DFT results

LaIrAl3 (space group I4mm), Zr substituting for La, 1 in 5 | GGA-PBEsol | substitution energy 0.99 eV